Computed values

When orthorhombic Gd₄GaSbS₉ (No. 41) is calculated with r2SCAN0, the spin moment at the Gd site is 7.01 Bohr magnetons.